formula; space group; functional; density of states at the Fermi energy [per eV per atom]
SrCuGaSi2; I-4m2; DFT-r2SCAN; 0.16
tetragonal Ti2MnIr2AgGa2; P-4m2, #115; DFT-r2SCAN; 0.50